Simulation summary

Q: What does rVV10 give for monoclinic SrBi₂O₄ [C2/m] (-1.5% biaxial strain parallel to (100))?
A: The lowest optical phonon at the zone centre (negative if imaginary) is 38.10 cm⁻¹.

Q: What does r²SCAN give for CdHfO3 [Cmcm]?
A: The lowest optical phonon at the zone centre (negative if imaginary) is 44.00 cm⁻¹.